Simulation summary

* monoclinic Au1 La4 Se3 [P2/c]: r2SCAN+rVV10 N_5d(E_F) of La in states/(eV·La atom) 1.03, N_4f(E_F) of La in states/(eV·La atom) 0.14, N_5d(E_F) of Au in states/(eV·Au atom) 0.074, N_4p(E_F) of Se in states/(eV·Se atom) 0.076
* Ba5Cu2In [I4/mcm]: r2SCAN N_5d(E_F) of Ba in states/(eV·Ba atom) 0.89, N_3d(E_F) of Cu in states/(eV·Cu atom) 0.052, N_5s(E_F) of In in states/(eV·In atom) 0.027, N_5p(E_F) of In in states/(eV·In atom) 1.10
* orthorhombic Al6 Ni1 Ru5 [Immm]: r2SCAN N_3d(E_F) of Ni in states/(eV·Ni atom) 0.51, N_4d(E_F) of Ru in states/(eV·Ru atom) 1.22, N_3p(E_F) of Al in states/(eV·Al atom) 0.14
* tetragonal Fe4 Ge6 Zr1 [I4̄2m]: r2SCAN N_4d(E_F) of Zr in states/(eV·Zr atom) 0.064, N_3d(E_F) of Fe in states/(eV·Fe atom) 0.12, N_4s(E_F) of Ge in states/(eV·Ge atom) 0.001, N_4p(E_F) of Ge in states/(eV·Ge atom) 0.017
* monoclinic Co1 Zn3 Zr1 [P2₁/m]: r2SCAN N_4d(E_F) of Zr in states/(eV·Zr atom) 1.03, N_3d(E_F) of Co in states/(eV·Co atom) 0.59, N_3d(E_F) of Zn in states/(eV·Zn atom) 0.013
* tetragonal Au1 La2 Rh2 [P4/mbm]: r2SCAN N_5d(E_F) of La in states/(eV·La atom) 0.69, N_4f(E_F) of La in states/(eV·La atom) 0.070, N_4d(E_F) of Rh in states/(eV·Rh atom) 0.41, N_5d(E_F) of Au in states/(eV·Au atom) 0.094
* Pd5Pt4Zn [Pmmm]: r2SCAN N_4d(E_F) of Pd in states/(eV·Pd atom) 1.27, N_5d(E_F) of Pt in states/(eV·Pt atom) 1.65, N_3d(E_F) of Zn in states/(eV·Zn atom) 0.010
* Sc3AlC3 [Pmma]: r2SCAN N_3d(E_F) of Sc in states/(eV·Sc atom) 0.37, N_3p(E_F) of Al in states/(eV·Al atom) 0.23, N_2p(E_F) of C in states/(eV·C atom) 0.13
* orthorhombic Au1 Bi3 O7 [C222₁]: r2SCAN N_6s(E_F) of Bi in states/(eV·Bi atom) 0.10, N_6p(E_F) of Bi in states/(eV·Bi atom) 0.007, N_5d(E_F) of Au in states/(eV·Au atom) 0.12, N_2p(E_F) of O in states/(eV·O atom) 0.16
* orthorhombic Au4 In9 La11 [Cmmm]: r2SCAN N_5d(E_F) of La in states/(eV·La atom) 0.88, N_4f(E_F) of La in states/(eV·La atom) 0.11, N_5d(E_F) of Au in states/(eV·Au atom) 0.069, N_5s(E_F) of In in states/(eV·In atom) 0.035, N_5p(E_F) of In in states/(eV·In atom) 0.38
* tetragonal B1 N1 Ru1 Y1 [P4/nmm]: r2SCAN N_4d(E_F) of Y in states/(eV·Y atom) 0.15, N_4d(E_F) of Ru in states/(eV·Ru atom) 0.83, N_2p(E_F) of B in states/(eV·B atom) 0.19, N_2p(E_F) of N in states/(eV·N atom) 0.064
* tetragonal Ag2 Al2 Ba1 [P4/nmm]: r2SCAN N_5d(E_F) of Ba in states/(eV·Ba atom) 0.74, N_4d(E_F) of Ag in states/(eV·Ag atom) 0.067, N_3p(E_F) of Al in states/(eV·Al atom) 0.86